First-principles data

Formula & Symmetry & Theory & Result & lab value \\
\hline
LaAl3 & P63/mmc & DFT-r2SCAN & density 3.676 g/cm³; mean distance to the nearest neighbour 2.886 Å; lattice constant a 5.018 Å; lattice constant c 9.109 Å; mean distance from the La site to its 11 nearest neighbours 3.121 Å & density = 4.12 g/cm³ (X-ray density), a = 6.662, c = 4.609 Å (hexagonal, Mg3Cd type) \\
PuNi3-type GdFe3 & R-3m & DFT-r2SCAN & density 8.45 g/cm³; energy above competing phases -6 meV/atom; cohesive energy 4.51 eV/atom; states at Fermi level 0.69 per eV per atom & - \\
BiMnS2I & R3m & r2SCAN+rVV10 & density 5.77 g/cm³; energy above competing phases 91 meV/atom; cohesive energy 3.37 eV/atom & - \\
BiCaCs & P$\bar{6}$2m & r2SCAN+rVV10 & density 5.01 g/cm³; energy above competing phases 235 meV/atom; cohesive energy 2.54 eV/atom; states at Fermi level 0.02 per eV per atom & - \\